Within r2SCAN meta-GGA, La2NiN [Cmcm] is found to have a dNN(Ni–Ni) of 2.43 Å and a minimum lanthanum–nitrogen bond distance d_min of 2.47 Å.